First-principles data

Ti2ZnGa in P4/mmm was studied in r2SCAN meta-GGA, where its logarithmic volume derivative of the magnetic moment equals 0.73. Within r2SCAN meta-GGA, LuRu2 in P63/mmc is found to have a logarithmic volume derivative of the magnetic moment of 18.5 and a bulk modulus −V(∂P/∂V) of 190 GPa. LuCr4Al8 in I4/mmm was studied in r2SCAN meta-GGA, where its logarithmic volume derivative of the magnetic moment equals 1.06 and its bulk modulus −V(∂P/∂V) equals 97.5 GPa. CrMn2Ir in P4/mmm was studied in r2SCAN meta-GGA, where its logarithmic volume derivative of the magnetic moment equals 0.66 and its bulk modulus −V(∂P/∂V) equals 154 GPa. Within r2SCAN meta-GGA, Ce2MnN3 in Immm is found to have a logarithmic volume derivative of the magnetic moment of 1.47 and a bulk modulus −V(∂P/∂V) of 156 GPa. GdPdTl in P-62m was studied in r2SCAN meta-GGA, where its logarithmic volume derivative of the magnetic moment equals 0.08 and its bulk modulus −V(∂P/∂V) equals 88.9 GPa. Within r2SCAN+U, Ag6MnF12 in R-3 is found to have a logarithmic volume derivative of the magnetic moment of -0.28 and a bulk modulus −V(∂P/∂V) of 63.5 GPa. Within r2SCAN meta-GGA, TiTaNb6 in Amm2 is found to have a logarithmic volume derivative of the magnetic moment of 12.4 and a bulk modulus −V(∂P/∂V) of 168 GPa. Within r2SCAN meta-GGA, MgMnB4 in Cmmm is found to have a logarithmic volume derivative of the magnetic moment of 1.82 and a bulk modulus −V(∂P/∂V) of 190 GPa. Within r2SCAN meta-GGA, ZrTaFe2 in P4/mmm is found to have a logarithmic volume derivative of the magnetic moment of 2.07 and a bulk modulus −V(∂P/∂V) of 170 GPa. Nd3Ir in Pnma was studied in r2SCAN meta-GGA (remark: 4f moments left out), where its logarithmic volume derivative of the magnetic moment equals 5.57 and its bulk modulus −V(∂P/∂V) equals 48.4 GPa. Within r2SCAN meta-GGA, LaCoZr2N4 in Cmcm is found to have a logarithmic volume derivative of the magnetic moment of 0.80 and a bulk modulus −V(∂P/∂V) of 201 GPa.